First-principles data

Ta2CaO6 (space group P-31m) was studied in r²SCAN (remark: has imaginary modes; without LO-TO splitting), where its highest optical phonon frequency at Γ equals 761 cm-1.
CoCa2O3 (space group Immm) was studied in PBEsol (remark: without LO-TO splitting), where its highest optical phonon frequency at Γ equals 767 cm-1.
Within r2SCAN+D4, cubic perovskite SrSiO3 (under 15 GPa) (remark: without LO-TO splitting) is found to have a highest optical phonon frequency at Γ of 719 cm-1.
Within r²SCAN, β-MoB2 (under 2.5 GPa) (remark: without LO-TO splitting) is found to have a highest optical phonon frequency at Γ of 926 cm-1.